Calculated properties

r2SCAN run on CeZr2N4 (R-3m) finished: in-plane (ab) hole effective mass = 0.73 m_e, c-axis hole effective mass = 0.84 m_e
r2SCAN run on HfxMn1−xB2 (x = 0.5) (P6/mmm, hexagonal), randomly substituted solid solution finished: atomic volume = 9.2 Å³ per atom
r²SCAN+rVV10 run on Bi5SnPt3 (P2/m, monoclinic) finished: electric field gradient (EFG) Vzz at tin nuclei = -12.4 ×10²¹ V/m², η of the EFG at Sn = 0.77
r2SCAN run on GaPt4La2Sb3 (P-4m2, tetragonal) finished: intraband plasma frequency = 4.23 eV, r.m.s. Fermi speed = 6.22 ×10⁵ m/s, ρ·λ = 18.5 ×10⁻¹⁶ Ω m², smallest intraband plasma frequency = 3.36 eV, maximum Drude plasma frequency = 4.61 eV, resistivity–mean free path product along the best axis = 15.6 ×10⁻¹⁶ Ω m²
r2SCAN run on Ag3PtLa2 (Pmm2, orthorhombic) finished: real part ε1 of the complex permittivity for 633 nm light = -3.6, imaginary part of the relative permittivity at 633 nm = 9.9
r2SCAN run on Cu3Ti4Sc2N3 (C2/c, monoclinic) finished: mean Sc Bader volume = 11.0 Å3, mean Ti Bader volume = 9.8 Å3, mean Cu Bader volume = 19.5 Å3, mean N Bader volume = 11.9 Å3
HSE06 run on InMn2TlBr8 (C2/m, monoclinic) finished: calculated Eg (direct) = 3.04 eV, calculated band gap including spin-orbit coupling = 2.97 eV
MACE-MPA-0 (machine-learned potential) run on Au3CuNi8 (P-6m2, hexagonal), at 6 GPa finished: atomic volume = 12.6 Å³ per atom
r²SCAN+rVV10 run on amorphous In57Ga24Sn19 oxide (remark: a learned potential made the glass) finished: minimum thermal conductivity at room temperature (Cahill-Pohl model) = 0.95 W/mK, high-temperature limit of the Cahill-Pohl minimum thermal conductivity = 1.1 W/mK, longitudinal sound velocity vl = 5.22 km/s, transverse elastic wave velocity = 2.63 km/s
r2SCAN run on IrRuBa3NaO9 (P6_3mc, hexagonal) finished: Curie temperature (Tc) = 103 K, mean-field ordering temperature = 303 K, Curie-Weiss temperature θCW = -397 K, magnon band width = 71 meV
r²SCAN shifted to the HSE06 gap with spin–orbit coupling run on LiICl6 (C2/m, monoclinic) finished: n∞ = 2.33, ion-clamped dielectric constant = 5.41, refractive index at 589 nm = 2.61, long-wavelength Δn = 0.072, birefringence at 589 nm = 0.076, Abbe's number = 4.2
r²SCAN+U+rVV10 run on WK2Br2Cl4 (I4/m, tetragonal) finished: single-crystal elastic constant C16 = 0.1 GPa